According to r²SCAN+rVV10, MgAl₂Te₄ (I4̄) has a ΔEf of -0.69 eV atom⁻¹.
At the DFT-r2SCAN level, HfTiSnC (P-3m1) shows a bulk modulus B of 142 GPa.
At the r²SCAN+rVV10 with HSE06 band edges level, a v_La center in La₃CuGeSe₇ (P6₃) (in the growth limit that most favours this defect) (remark: further charges may be stable) shows a defect formation energy ΔHD,q (q = +3, EF = EV) of 2.48 eV, a defect formation energy ΔHD,q (q = +1, EF = EV) of 2.26 eV, a defect formation energy ΔHD,q (q = 0, EF = EV) of 3.32 eV, a defect formation energy ΔHD,q (q = -1, EF = EV) of 3.39 eV, a defect formation energy ΔHD,q (q = -2, EF = EV) of 3.51 eV and a defect formation energy ΔHD,q (q = -3, EF = EV) of 4.57 eV.
According to r²SCAN+U, La₂MgMoO₆ (P1̄) has a C45 of 9.1 GPa, a C46 of -3.3 GPa and a C56 of 6.7 GPa.
At the HSE06 + SOC level, conduction electrons in Cu₂CdGeSeS₃ (Cm) shows an absolute Seebeck coefficient S(T = 600 K) at doping level N = 1e+18 cm⁻³ of -354 μV K⁻¹, an absolute Seebeck coefficient S(T = 600 K) at doping level N = 1e+19 cm⁻³ of -172 μV K⁻¹ and an absolute Seebeck coefficient S(T = 600 K) at doping level N = 1e+20 cm⁻³ of -62 μV K⁻¹.
According to r²SCAN+U, Na₂Ni₃Cl₈ (R3̄m) has a Neel temperature of 12 K, a magnetic transition temperature (MFA) of 38 K, a TCW of 36 K and a magnon bandwidth W of 19 meV.
At the r²SCAN+rVV10 level, ScTaS₄ (P2/m) shows a shear modulus of elasticity of 28.3 GPa, an E-modulus of 68.5 GPa, a Poisson's ratio of 0.21, a calculated density of 4.63 g cm⁻³, a hydrostatic bulk modulus of 31.1 GPa and a universal anisotropy index (5G_V/GR + KV/KR − 6) of 4.2.
At the DFT-r2SCAN level, Y₃FeGa₅ (P6̄2m) (remark: doubtful) shows a mean atomic volume of 19.5 Å³ per atom.
According to DFT-r2SCAN, CsRu₂As₂ (I4/mmm) has an average volume of cesium atoms by Bader partitioning of 34.9 Å3, an average volume of ruthenium atoms by Bader partitioning of 18.9 Å3 and an average volume of arsenic atoms by Bader partitioning of 24.6 Å3.
At the DFT-HSE06 level, Mg substituting for Ca in CaB4O7 (Pmn21) (1 in 4) shows a substitution energy of 2.25 eV.
At the DFT-r2SCAN level, BiMgGa2O6 (C2/c) shows a C44 of 70.6 GPa, a C55 of 63.3 GPa, a C66 of 41.3 GPa, a C15 of 6.6 GPa, a C25 of 15.5 GPa and a C35 of -2.6 GPa.
According to DFT (LDA), Li2SiS3 (Cmc21) (at 8 GPa) has a mean atomic volume of 16.3 Å³ per atom.
According to DFT-r2SCAN, the Ni₂Ge/c-BN(110) interface has a γ_int of 3.72 J m-2.
According to DFT-PBEsol, MgZr₆Al (Cmmm) (Cmmm ordering) has a mean density of states in a window of roughly ±0.4 eV centred on EF of 0.880 states/eV per atom and a configurational energy (P4/mmm ordering taken as zero) of -4.506 meV atom⁻¹.
According to DFT-HSE06, TlCe(SO4)2 (R-3m) has a largest unsigned sphere-projected magnetic moment among cerium sites of 0.96 μB.
According to r²SCAN+rVV10, PbSe(111)/PdP₂O₆(210) has a work of separation per unit area of 0.842 J m-2, a shortest distance across the interface of 2.60 Å and an interface dipole potential of -3.30 eV.
At the r²SCAN+rVV10 level, TiSeF₈ (P2₁/c) shows a ΔEf of -2.75 eV atom⁻¹.
According to DFT-r2SCAN, Ni₂STe (P4̄m2) (lattice fixed to that of Cu₂STe) (remark: without LO-TO splitting) has a highest optical phonon frequency at Γ of 310 cm-1.
At the DFT-r2SCAN level, Ir2Al8Si (C2/m) shows an average Bader charge of Al of 1.67 e and an average Bader charge of Si of -2.19 e.
According to DFT-r2SCAN, Ti₄AuAlN₂ (P6̄m2) has an EFG Vzz (Al) of -4.20 ×10²¹ V/m², a η of the EFG at Al of 0.00, a size of the Al NMR quadrupolar coupling CQ of 14.9 MHz, a highest ν_NQR(Al) of 4.47 MHz and an EFG Vzz (N) of -0.01 ×10²¹ V/m².
According to DFT-r2SCAN, Ca₂YGa₄ (Immm) has a lightness in the CIE L*a*b* color space of 77, a CIELAB a* of -2, a b* coordinate in CIELAB colour space of 6 and a C* of 7.
At the DFT-r2SCAN level, GaO (Pnnm) shows a calculated smallest direct band-gap energy Eg,dir of 2.29 eV.
According to DFT-r2SCAN, Pr2Cd6O8(O2) (C2/m) has a mean atomic volume of 15.3 Å³ per atom.
At the r²SCAN+rVV10 level, InSbS (C2/m) (at 300 K) shows a κ-weighted median phonon group velocity for transport along the least conductive direction of 0.78 km s⁻¹ and a median lifetime of heat-carrying phonons along the direction of lowest thermal conductivity of 27 ps.